DFT results

r2SCAN predicts that monoclinic Au3NbSe2STe [Cm, No. 8] has a cell volume of 446.6 Å³ and a number of atoms in the cell of 16. r2SCAN gives rhombohedral Ti2Ru3Bi2 [R3m, No. 160] a cell volume (hexagonal axes) of 373.5 Å³, a number of atoms in the cell of 21 and a volume per atom of 17.79 Å³. HSE06 gives Nb16CuPt [Cmmm] a cell volume (36 atoms) of 623.2 Å³. optB86b-vdW predicts that tetragonal NO2Cl [P-421m, No. 113] has a cell volume of 151.6 Å³, a number of formula units Z of 2 and a volume per atom of 18.95 Å³. SevenNet-0 (machine-learned potential) predicts that trigonal Mg2HgSSe2 [P3m1, No. 156] has a cell volume of 161.6 Å³ and a number of formula units Z of 1. PBE predicts that orthorhombic TaTiN2 [Imm2, No. 44] has a cell volume (Z = 2) of 82.99 Å³. r2SCAN predicts that rhombohedral Cs2Mg(SeO3)2 [R-3m, No. 166] has a cell volume (hexagonal axes) of 580.8 Å³, a number of atoms in the cell of 33 and a volume per atom of 17.60 Å³. PBEsol gives trigonal Pd4TeSe7 [P3m1, No. 156] a cell volume (12 atoms) of 237.9 Å³. r2SCAN+rVV10 predicts that tetragonal P4O6 [I-4, No. 82] has a cell volume of 330.6 Å³ and a number of formula units Z of 2. r2SCAN predicts that monoclinic Ag6ZnAl5 [C2/m, No. 12] has a cell volume (Z = 2) of 390.7 Å³ and a volume per atom of 16.28 Å³. r2SCAN+rVV10 gives trigonal KLiSbCl6 [P-31c, No. 163] a cell volume of 499.7 Å³, a number of formula units Z of 2 and a volume per atom of 27.76 Å³. PET-MAD-S 1.6 (machine-learned potential) gives In4AlGa3As4Sb4 [R3m] a cell volume (hexagonal axes) of 1378 Å³, a number of atoms in the cell of 48 and a volume per atom of 28.71 Å³. r2SCAN gives trigonal Ta2H [P-3m1, No. 164] a cell volume of 38.67 Å³ and a number of formula units Z of 1. r2SCAN gives trigonal LiIr2O6 [P321, No. 150] a cell volume of 261.1 Å³, a number of atoms in the cell of 27 and a volume per atom of 9.670 Å³. RPBE gives orthorhombic In3AlN4 [Pmm2, No. 25] a cell volume of 120.1 Å³, a number of formula units Z of 1 and a volume per atom of 15.02 Å³. r2SCAN predicts that tetragonal Ti2VZnC [P4/mmm, No. 123] has a cell volume of 68.70 Å³ and a number of atoms in the cell of 5. PBEsol gives trigonal Cd2OS [P3m1, No. 156] a cell volume (Z = 1) of 81.10 Å³. PBE+D3 predicts that rhombohedral GaAlP2 [R3m, No. 160] has a cell volume (hexagonal axes) of 247.4 Å³ and a number of formula units Z of 3. PBE gives cubic CaTaO3 [Pm-3m, No. 221] a cell volume (Z = 1) of 64.17 Å³. PET-OMat-S (machine-learned potential) gives cubic Mn3Ir [Pm-3m, No. 221] a cell volume (Z = 1) of 50.47 Å³. SevenNet-0 (machine-learned potential) gives trigonal Zn3HgS2Te2 [P3m1, No. 156] a cell volume of 213.2 Å³ and a number of atoms in the cell of 8. PBE gives C15 GdFe2 a cell volume (24 atoms) of 389.8 Å³. r2SCAN predicts that triclinic CdAlGaSe3Te [P1, No. 1] has a cell volume (7 atoms) of 195.1 Å³. PBEsol predicts that tetragonal Ga3AlSb4 [P-4m2, No. 115] has a cell volume (8 atoms) of 229.5 Å³ and a volume per atom of 28.68 Å³.